{"compound": "InBa3Sb3", "space_group": "Pnma", "method": "r²SCAN+rVV10", "electrons per atom (filled shells, Ba 5p)": 6.0, "band centre from the valence band top (filled shells, Ba 5p) [eV]": -13.60, "electrons per atom (filled shells, In 5s)": 1.2, "band centre from the valence band top (filled shells, In 5s) [eV]": -5.88, "electrons per atom (filled shells, In 5p)": 2.1, "electrons per atom (filled shells, Sb 5s)": 1.7}
{"compound": "LaZrIn2", "space_group": "P4/mmm", "method": "r2SCAN", "mean Bader basin volume (La) [Å³]": 24.6, "mean Bader basin volume (Zr) [Å³]": 19.4, "mean Bader basin volume (In) [Å³]": 28.8}
{"compound": "SnZrO4", "space_group": "Pmn21", "method": "r2SCAN", "shear modulus [GPa]": 98, "Young's modulus [GPa]": 254}
{"compound": "Fm-3m PrH2(110) on Pmc21 AlGaN2(100) [wurtzite (11-20)], fit 2", "method": "r²SCAN+rVV10", "shortest distance across [Å]": 1.77, "interface dipole [eV]": -2.52}
{"compound": "MgZrNi2Sb2", "space_group": "I-42d", "system": "at 600 K", "method": "r2SCAN", "cubic forces at classical thermal displacements percent of harmonic": 19, "four phonon percent of heat carrying phonons scattering": 7, "tunnelling percent of conductivity": 7}
{"compound": "C16H10CdN6S2", "space_group": "P-1", "method": "r²SCAN+rVV10", "rms displacement at 298 K (S, a) [Å]": 0.141, "rms displacement at 298 K (S, b) [Å]": 0.174, "rms displacement at 298 K (S, c) [Å]": 0.164}
{"compound": "MnMoNb6", "space_group": "I4/mmm", "method": "r2SCAN", "volume [Å³ per atom]": 17.0}
{"compound": "GaN(0001) with a RuAl overlayer", "method": "r²SCAN with HSE06 band edges", "remark": "this method failed its lab check", "electron barrier [eV]": 1.26, "hole barrier [eV]": 1.89}
{"compound": "NbTi4N5", "space_group": "C2/m", "method": "r2SCAN", "elastic constant (C11) [GPa]": 520, "elastic constant (C12) [GPa]": 206, "elastic constant (C13) [GPa]": 181, "elastic constant (C22) [GPa]": 541, "elastic constant (C23) [GPa]": 152, "elastic constant (C33) [GPa]": 573}
{"compound": "CuNi9Zr2", "space_group": "P4/mmm", "method": "r2SCAN", "mean Bader basin volume (Zr) [Å³]": 11.9, "mean Bader basin volume (Ni) [Å³]": 12.3, "mean Bader basin volume (Cu) [Å³]": 10.8}
{"compound": "triclinic HfZrO4(101) [baddeleyite (-101)]/HgCdO2(11-1) junction", "method": "r²SCAN+rVV10", "work of separation [J/m²]": 1.42, "shortest distance across [Å]": 2.10, "interface dipole [eV]": 0.92}
{"compound": "Al3Zr", "space_group": "Pmmn", "method": "r2SCAN", "plasma frequency [eV]": 2.79, "rms Fermi velocity [×10⁵ m/s]": 4.15, "resistivity times mean free path [×10⁻¹⁶ Ω m²]": 28.3, "lowest plasma frequency [eV]": 2.44, "highest plasma frequency [eV]": 3.13, "resistivity times mean free path along best axis [×10⁻¹⁶ Ω m²]": 22.0}
{"compound": "PaPdKSe3", "space_group": "Cmcm", "method": "r²SCAN+rVV10 shifted to the HSE06 gap", "computed onset above band gap [eV]": 0.36, "onset of direct absorption at 10 per μm [eV]": 2.08, "efficiency of an ideal solar cell 0.5 μm thick by direct absorption [%]": 22.0}
{"compound": "ZnOHCl", "space_group": "Pna21", "method": "PBEsol", "density [g/cm³]": 3.08, "energy above competing phases [meV/atom]": 43}
{"compound": "LaScNi2Sn2", "space_group": "P-3m1", "system": "119Sn Mössbauer spectrum", "method": "r2SCAN", "isomer shift against CaSnO3 or SnO2 (Sn) [mm/s]": 1.68, "quadrupole splitting (Sn) [mm/s]": -0.85, "field gradient Vzz (Sn) [×10²¹ V/m²]": 10.2, "field gradient's asymmetry (Sn)": 0.00}
{"compound": "TbPS", "space_group": "Pnma", "system": "at 300 K", "method": "r2SCAN", "lattice thermal conductivity (a) [W/(m K)]": 7.0, "lattice thermal conductivity (b) [W/(m K)]": 8.6, "lattice thermal conductivity (c) [W/(m K)]": 3.3}
{"compound": "NiVSbO6", "space_group": "P-31c", "method": "r²SCAN+U", "mean Bader charge (Ni) [e]": 1.44, "mean Bader charge (V) [e]": 2.39, "mean Bader charge (Sb) [e]": 3.07, "mean Bader charge (O) [e]": -1.15}
{"compound": "NbNiO4 (100)", "space_group": "I41md", "method": "r2SCAN", "surface energy [J/m²]": 0.65}
{"compound": "NaPO3NH3", "space_group": "P63", "method": "r2SCAN", "remark": "signs depend on the cell's orientation", "electrons' part of the Pockels coefficient (r51) [pm/V]": 0.29, "electrons' part of the Pockels coefficient (r13) [pm/V]": 0.27, "electrons' part of the Pockels coefficient (r33) [pm/V]": 0.49, "electrons' part of the Pockels coefficient (r41) [pm/V]": 0.00}
{"compound": "Cd5CaO6", "space_group": "C2/m", "method": "r2SCAN", "energy above hull [meV/atom]": 0.0, "cohesive energy [eV/atom]": 3.63, "density [g/cm³]": 7.36}
{"compound": "Sn2AgMgSr", "space_group": "I-4m2", "system": "+3% uniaxial strain along [001]", "method": "r²SCAN+D3(BJ)+SOC", "volume [Å³ per atom]": 26.3}
{"compound": "zincblende BePo (110)", "system": "10.3 Å film", "method": "r2SCAN", "surface electron affinity [eV]": 3.33}
{"compound": "Ga2Cu3Ca", "space_group": "Cmcm", "method": "r2SCAN", "volume [Å³ per atom]": 16.6}
{"compound": "K2PdU3O12", "space_group": "R-3m", "method": "r2SCAN", "electrons per atom (filled shells, K 3p)": 6.0, "band centre from the valence band top (filled shells, K 3p) [eV]": -12.74, "electrons per atom (filled shells, Pd 4d)": 7.7, "band centre from the valence band top (filled shells, Pd 4d) [eV]": -3.76, "electrons per atom (filled shells, U 6d)": 1.7, "band centre from the valence band top (filled shells, U 6d) [eV]": -3.40}